Calculated properties

Within PET-OMat-S (machine-learned potential), intermetallic Sr₂IrNi (space group R3m, No. 160) is found to have a unit-cell volume (hexagonal axes) of 375.6 Å³, a number of formula units Z of 3 and a volume per atom of 31.30 Å³. Within r²SCAN, Mg₂TeSe (space group P4/mmm, No. 123) is found to have a unit-cell volume of 93.83 Å³ and a number of formula units Z of 1. Within rigid-ion Morse (force field), manganese cobalt tin oxide (MnCoSn₂O₆) (space group R3, No. 146) is found to have a unit-cell volume (hexagonal axes, 30 atoms) of 351.0 Å³ and a volume per atom of 11.70 Å³. intermetallic PtCd₃ (space group Pmmm, No. 47) was studied in HSE, where its unit-cell volume (Z = 1) equals 75.87 Å³. Within mBEEF, strontium tin sulfide (SrSnS₂) (space group Pmc2₁, No. 26) is found to have a unit-cell volume (8 atoms) of 219.9 Å³. Cd₃HgZn₂Te₅Se (space group Cm, No. 8) was studied in LDA, where its unit-cell volume equals 729.3 Å³ and its number of atoms in the cell equals 24. AlNH₂ (space group P3m1, No. 156) was studied in r2SCAN+D3(BJ), where its unit-cell volume (4 atoms) equals 37.95 Å³ and its volume per atom equals 9.489 Å³. Within SevenNet-0+D3(BJ) (machine-learned potential), Mg₂GeSiO₆ (space group R3, No. 146) is found to have a unit-cell volume (hexagonal axes, 30 atoms) of 281.1 Å³. Within r2SCAN+rVV10, rubidium lead bromide (RbPbBr₃) (space group Pnma, No. 62) is found to have a unit-cell volume of 692.6 Å³, a number of formula units Z of 4 and a volume per atom of 34.63 Å³. Within r2SCAN+U, strontium cobalt niobium oxide (Sr₄CoNbO₈) (space group Cmmm, No. 65) is found to have a unit-cell volume (28 atoms) of 376.0 Å³. InAl₃As₂P₂ (space group Pmm2, No. 25) was studied in OFR2, where its unit-cell volume equals 181.3 Å³ and its number of formula units Z equals 1. Within GGA-PBEsol, SbIn₃Te₆ (space group P2₁/m, No. 11) is found to have a unit-cell volume (Z = 2) of 648.0 Å³. MoIrSiGe (space group Pmm2, No. 25) was studied in PET-OMat-S (machine-learned potential), where its unit-cell volume (Z = 3) equals 171.6 Å³ and its volume per atom equals 14.30 Å³. cubic CaMnO₃ was studied in HSE12s (remark: not the ground state), where its unit-cell volume equals 50.74 Å³, its number of atoms in the cell equals 5 and its volume per atom equals 10.15 Å³. Within PET-OMat-S (machine-learned potential), intermetallic CoNi₂Cu₅ (space group R3m, No. 160) is found to have a unit-cell volume (hexagonal axes) of 273.0 Å³ and a number of atoms in the cell of 24. Within GGA-PBEsol, TiNbC2 (space group P2/m) is found to have a unit-cell volume (12 atoms) of 125.6 Å³ and a volume per atom of 10.47 Å³. L10 FePt (space group P4/mmm) was studied in GGA-PBEsol, where its unit-cell volume (2 atoms) equals 26.97 Å³. Within vdW-DF2, barium silver aluminum sulfide (BaAg₂AlS₄) (space group I222, No. 23) is found to have a unit-cell volume of 402.2 Å³ and a number of formula units Z of 2. nickel germanide (Ni₇Ge) (space group Fm3̄m, No. 225) was studied in r²SCAN, where its unit-cell volume (Z = 4) equals 346.0 Å³. intermetallic Fe₃Co₃Ni (space group Fmm2, No. 42) was studied in SevenNet-0 (machine-learned potential), where its unit-cell volume (28 atoms) equals 285.7 Å³. Within rSCAN, intermetallic TiSn (space group P6₃/mmc, No. 194) is found to have a unit-cell volume of 107.8 Å³ and a number of atoms in the cell of 4. tetradymite-type Sb₂SeTe₂ (space group R3̄m, No. 166) was studied in CHGNet 0.3.0+D3(BJ) (machine-learned potential), where its unit-cell volume (hexagonal axes) equals 446.2 Å³ and its number of formula units Z equals 3. Within PET-OMAD-S (machine-learned potential), La4Cs4SeS3Te4 (space group R3m) is found to have a unit-cell volume (hexagonal axes) of 1752 Å³, a number of formula units Z of 3 and a volume per atom of 36.50 Å³. Within r²SCAN, zinc-blende AlP (space group F4̄3m, No. 216) is found to have a unit-cell volume of 164.8 Å³, a number of formula units Z of 4 and a volume per atom of 20.59 Å³. BaMgCd2O4 (space group P4/mmm) was studied in MACE-MPA-0 (machine-learned potential), where its unit-cell volume equals 125.1 Å³ and its number of formula units Z equals 1. holmium yttrium oxide (HoYO₃) (space group R32, No. 155) was studied in optB86b-vdW, where its unit-cell volume (hexagonal axes, 30 atoms) equals 431.4 Å³. Within PET-OMat-S (machine-learned potential), KO₃Br (space group R3m, No. 160) is found to have a unit-cell volume (hexagonal axes, Z = 3) of 283.9 Å³. ZnTiO3 (space group C2/m) was studied in MACE-MPA-0+D3(BJ) (machine-learned potential), where its unit-cell volume (20 atoms) equals 229.6 Å³ and its volume per atom equals 11.48 Å³. zinc-blende CuCl was studied in GGA-PBEsol, where its unit-cell volume equals 149.4 Å³ and its number of atoms in the cell equals 8. Within GGA-PBEsol, YRe₂SiC (space group Cmcm, No. 63) is found to have a unit-cell volume of 305.4 Å³ and a number of formula units Z of 4. LaZrO₂N (space group Pnma, No. 62) was studied in r2SCAN+rVV10, where its unit-cell volume equals 279.4 Å³, its number of atoms in the cell equals 20 and its volume per atom equals 13.97 Å³. Within r²SCAN, Li4SnSiO6 (space group C2) is found to have a unit-cell volume of 211.2 Å³ and a number of formula units Z of 2.